Simulation summary

## Cd$_{4}$S$_{3}$Te (Pmm2)
Stillinger-Weber (force field) results
conventional cell volume: 215.2 Å³
number of formula units Z: 1
volume per atom: 26.89 Å³

## Mn$_{4}$Ni$_{5}$Be (P4/mmm)
r2SCAN meta-GGA results
volume of the unit cell: 112.0 Å³
number of formula units Z: 1
volume per atom: 11.20 Å³